DFT results

- orthorhombic Ca2Si: r2SCAN meta-GGA lattice thermal conductivity in its best direction at 300 K by the Boltzmann equation in r2SCAN 2.53 W/(m K), free path beyond which half of the heat is carried at 300 K by the Boltzmann equation in r2SCAN 12.4 nm, mean lattice thermal conductivity with one isotope of each element at 300 K by the Boltzmann equation in r2SCAN 2.44 W/(m K), share of the heat-carrying phonons' scattering that is by four-phonon collisions at 300 K by the Boltzmann equation in r2SCAN 7 %
- RbAgZnTe2 [P21/c, no. 14], temperature: 300: r2SCAN+rVV10 lattice thermal conductivity in its best direction at 300 K by the Boltzmann equation in r2SCAN 0.55 W/(m K), mean lattice thermal conductivity with one isotope of each element at 300 K by the Boltzmann equation in r2SCAN 0.49 W/(m K), share of the heat-carrying phonons' scattering that is by four-phonon collisions at 300 K by the Boltzmann equation in r2SCAN 12 %, free path beyond which half of the heat is carried at 300 K by the Boltzmann equation in r2SCAN 18.1 nm
- Ra2SiO4 [Pnma, no. 62], temperature: 300: r2SCAN meta-GGA lattice thermal conductivity in its best direction at 300 K by the Boltzmann equation in r2SCAN 1.29 W/(m K), mean lattice thermal conductivity with one isotope of each element at 300 K by the Boltzmann equation in r2SCAN 1.14 W/(m K), share of the heat-carrying phonons' scattering that is by four-phonon collisions at 300 K by the Boltzmann equation in r2SCAN 16 %, free path beyond which half of the heat is carried at 300 K by the Boltzmann equation in r2SCAN 15.4 nm
- Ba2ZnTeO6 [Fm-3m, no. 225], temperature: 300: r2SCAN meta-GGA lattice thermal conductivity in its best direction at 300 K by the Boltzmann equation in r2SCAN 4.41 W/(m K), mean lattice thermal conductivity with one isotope of each element at 300 K by the Boltzmann equation in r2SCAN 4.46 W/(m K), mean width of the phonons, as a share of their frequency, in r2SCAN at 300 K 2.2 %, share of the heat-carrying phonons' scattering that is by four-phonon collisions at 300 K by the Boltzmann equation in r2SCAN 14 %, free path beyond which half of the heat is carried at 300 K by the Boltzmann equation in r2SCAN 14.2 nm
- SmSF [P4/nmm, no. 129], temperature: 300: r2SCAN meta-GGA lattice thermal conductivity in its best direction at 300 K by the Boltzmann equation in r2SCAN 5.81 W/(m K), mean lattice thermal conductivity with one isotope of each element at 300 K by the Boltzmann equation in r2SCAN 5.55 W/(m K), share of the heat-carrying phonons' scattering that is by four-phonon collisions at 300 K by the Boltzmann equation in r2SCAN 5 %, free path beyond which half of the heat is carried at 300 K by the Boltzmann equation in r2SCAN 26.4 nm
- ZnAu2O4 [P21/c, no. 14], temperature: 300: r2SCAN meta-GGA lattice thermal conductivity in its best direction at 300 K by the Boltzmann equation in r2SCAN 8.40 W/(m K), lattice thermal conductivity in its worst direction at 300 K by the Boltzmann equation in r2SCAN 4.26 W/(m K), ratio of the best direction's lattice thermal conductivity to the worst's at 300 K by the Boltzmann equation in r2SCAN 1.97, mean lattice thermal conductivity with one isotope of each element at 300 K by the Boltzmann equation in r2SCAN 6.85 W/(m K), mean width of the phonons, as a share of their frequency, in r2SCAN at 300 K 1.7 %, share of the lattice thermal conductivity that is tunnelling between modes at 300 K by the Boltzmann equation in r2SCAN 3 %
- ordered NaNbTe0.5S1.5 [P3m1, no. 156], temperature: 300: r2SCAN meta-GGA lattice thermal conductivity in its best direction at 300 K by the Boltzmann equation in r2SCAN 12.41 W/(m K), lattice thermal conductivity in r2SCAN at 300 K in the worst direction 1.69 W/(m K), ratio of the lattice thermal conductivity in r2SCAN at 300 K in the best direction to that in the worst 7.4, mean lattice thermal conductivity with one isotope of each element at 300 K by the Boltzmann equation in r2SCAN 8.98 W/(m K), mean width of the phonons, as a share of their frequency, in r2SCAN at 300 K 0.9 %, share of the lattice thermal conductivity that is tunnelling between modes at 300 K by the Boltzmann equation in r2SCAN 1 %
- HfZrN2Se [P-3m1, no. 164], temperature: 300: r2SCAN meta-GGA lattice thermal conductivity in its best direction at 300 K by the Boltzmann equation in r2SCAN 18.24 W/(m K), mean lattice thermal conductivity with one isotope of each element at 300 K by the Boltzmann equation in r2SCAN 15.47 W/(m K), share of the heat-carrying phonons' scattering that is by four-phonon collisions at 300 K by the Boltzmann equation in r2SCAN 5 %, free path beyond which half of the heat is carried at 300 K by the Boltzmann equation in r2SCAN 35.7 nm
- K2PdAs2 [Cmcm], temperature: 300: r2SCAN+rVV10 lattice thermal conductivity in its best direction at 300 K by the Boltzmann equation in r2SCAN 1.20 W/(m K), mean lattice thermal conductivity with one isotope of each element at 300 K by the Boltzmann equation in r2SCAN 0.93 W/(m K), mean width of the phonons, as a share of their frequency, in r2SCAN with dispersion forces at 300 K 4.2 %, share of the lattice thermal conductivity that is tunnelling between modes in r2SCAN with dispersion forces at 300 K 11 %, share of the heat-carrying phonons' scattering that is by four-phonon collisions at 300 K by the Boltzmann equation in r2SCAN 10 %, free path beyond which half of the heat is carried at 300 K by the Boltzmann equation in r2SCAN 17.9 nm
- scheelite-type YAsO4 [I41/a, no. 88], temperature: 300: r2SCAN meta-GGA lattice thermal conductivity in its best direction at 300 K by the Boltzmann equation in r2SCAN 13.04 W/(m K), mean lattice thermal conductivity with one isotope of each element at 300 K by the Boltzmann equation in r2SCAN 11.65 W/(m K), share of the heat-carrying phonons' scattering that is by four-phonon collisions at 300 K by the Boltzmann equation in r2SCAN 3 %, free path beyond which half of the heat is carried at 300 K by the Boltzmann equation in r2SCAN 29.4 nm
- RbBe2CN3 [C2, no. 5], temperature: 300: r2SCAN+rVV10 lattice thermal conductivity in its best direction at 300 K by the Boltzmann equation in r2SCAN 24.83 W/(m K), lattice thermal conductivity in its worst direction at 300 K by the Boltzmann equation in r2SCAN 3.63 W/(m K), ratio of the best direction's lattice thermal conductivity to the worst's at 300 K by the Boltzmann equation in r2SCAN 6.83, mean lattice thermal conductivity with one isotope of each element at 300 K by the Boltzmann equation in r2SCAN 17.76 W/(m K), mean width of the phonons, as a share of their frequency, at 300 K by the Boltzmann equation in r2SCAN 2.4 %, share of the lattice thermal conductivity that is tunnelling between modes at 300 K by the Boltzmann equation in r2SCAN 1 %
- K3TmU3O12 [R-3m, no. 166], temperature: 300: r2SCAN meta-GGA lattice thermal conductivity in its best direction at 300 K by the Boltzmann equation in r2SCAN 3.25 W/(m K), mean lattice thermal conductivity with one isotope of each element at 300 K by the Boltzmann equation in r2SCAN 3.01 W/(m K), share of the heat-carrying phonons' scattering that is by four-phonon collisions at 300 K by the Boltzmann equation in r2SCAN 18 %, free path beyond which half of the heat is carried at 300 K by the Boltzmann equation in r2SCAN 10.5 nm
- La2YbS4 [I-42d, no. 122], temperature: 300: r2SCAN meta-GGA lattice thermal conductivity in its best direction at 300 K by the Boltzmann equation in r2SCAN 1.31 W/(m K), lattice thermal conductivity in its worst direction at 300 K by the Boltzmann equation in r2SCAN 1.29 W/(m K), ratio of the best direction's lattice thermal conductivity to the worst's at 300 K by the Boltzmann equation in r2SCAN 1.02, mean lattice thermal conductivity with one isotope of each element at 300 K by the Boltzmann equation in r2SCAN 1.31 W/(m K), mean width of the phonons, as a share of their frequency, in r2SCAN at 300 K 2.8 %, share of the lattice thermal conductivity that is tunnelling between modes in r2SCAN at 300 K 15 %